## C2H4O2SeS in Pc
r2SCAN+rVV10 results
net magnetic moment per f.u.: 0.00 Bohr magnetons

## Ca₃CuIrO₆ in C2/c
r²SCAN results
net magnetic moment per f.u.: 0.00 Bohr magnetons

## LuGeAsTe4 in Pnma
r²SCAN results
net magnetic moment per f.u.: 0.00 Bohr magnetons

## Ag2CoAu9 in C2/m
optB86b-vdW results
remark: another spin order may be lower
net magnetic moment per f.u.: 1.77 Bohr magnetons